Within r²SCAN, HfTa4Fe5 in P4/mmm is found to have a field gradient Vzz (Hf) of -6.18 ×10²¹ V/m², a field gradient's asymmetry (Hf) of 0.00, a quadrupole coupling size (Hf) of 503 MHz and a highest NQR line (Hf) of 108 MHz. Within r²SCAN+rVV10, CuIn₅Se₄S₄ in P4̄2m, #111 is found to have an energy above hull of 32 meV/atom, a cohesive energy of 3.55 eV/atom and a density of 4.98 g/cm³. zinc-blende AlAs in F-43m was studied in r²SCAN+rVV10, where its shear modulus equals 45 GPa and its Young's modulus equals 112 GPa. In the lab, AlAs (F-43m) shows a shear modulus of 42.4 GPa and a Young's modulus of 116 GPa. CuCr₂PaO₈ in I4̄m2, #119 was studied in r²SCAN+U, where its calculated least direct gap equals 1.04 eV and its calculated band gap with spin-orbit coupling equals 0.86 eV. SrSnOTe in Pnma, #62 (for T = 300 K) was studied in r²SCAN+rVV10, where its median free path (heat carriers) equals 12 nm, its median speed (heat carriers) equals 1.8 km/s and its median lifetime (heat carriers) equals 6.7 ps. Within r²SCAN with spin–orbit coupling, C5H4O2N2 in P21/m is found to have a valence spin splitting of 0.00 meV, a valence spin splitting coefficient α of 0.00 eV Å, a conduction spin splitting of 0.00 meV and a conduction spin splitting coefficient α of 0.00 eV Å. Within PBEsol+D3(BJ), a (110) slab of Bi₃InSe₆ in Cmc2₁, #36 (8.9 Å thick) is found to have a surface ionization energy of 5.4 eV. Mg₉In₂Ga in P4/mmm, #123 was studied in r²SCAN, where its volume equals 22 Å³/atom. Y₂MnAgC in P4/mmm, #123 was studied in r²SCAN, where its mean Bader basin volume (Y) equals 15.9 Å³, its mean Bader basin volume (Mn) equals 17.5 Å³, its mean Bader basin volume (Ag) equals 31.9 Å³ and its mean Bader basin volume (C) equals 15.8 Å³. Within r²SCAN, Ru3P2 in P-3m1 is found to have a shear modulus of 96.7 GPa, a Young's modulus of 255 GPa, a Poisson ratio of 0.32, a density of 8.81 g/cm³, a hydrostatic bulk modulus of 233 GPa and a universal anisotropy index of 1.7. CuTiTeO₆ in C2/c, #15 was studied in r²SCAN, where its mean electron mass equals 4.10 m_e. Within HSE06, the O self-interstitial (Oᵢ) in yavapaiite-type BaHf(PO₄)₂ is found to have a transition level above valence band (+2/+1) of 0.08 eV, a transition level below conduction band (+2/+1) of 6.75 eV, a transition level above valence band (+1/0) of 1.78 eV, a transition level below conduction band (+1/0) of 5.05 eV, a transition level above valence band (0/-2) of 3.53 eV and a transition level below conduction band (0/-2) of 3.29 eV. AuGaSn in P6̄m2, #187 was studied in r²SCAN, where its energy of formation equals 0.0 eV/atom. A (111) slab of InSn₄Bi in C2/m, #12 was studied in r²SCAN (remark: on (111), C next to In, O to In and Sn), where its barrier to splitting adsorbed CO2 in r2SCAN equals 1.70 eV, its barrier to splitting gaseous CO2 in r2SCAN equals 1.652 eV and its transition-state energy for splitting CO2 in r2SCAN equals 1.65 eV. AuGaTe₃ in P1̄, #2 was studied in r²SCAN+rVV10, where its volume equals 30 Å³/atom. Within r²SCAN, C40 vanadium disilicide in P6₂22, #180 is found to have a states at the Fermi level per eV per atom of its element (V 3d) of 1.29 and a states at the Fermi level per eV per atom of its element (Si 3p) of 0.091.